rhombohedral BaLa₂TiO₆ (No. 155) | DFT (PBE) | conventional cell volume (hexagonal axes, Z = 3): 546.5 Å³